When monoclinic C13H14Cl2CoN2 in P21/m, #11 is calculated with r2SCAN+rVV10, the unit-cell volume is 657.9 Å³, the number of atoms in the cell is 64 and the volume per atom is 10.28 Å³.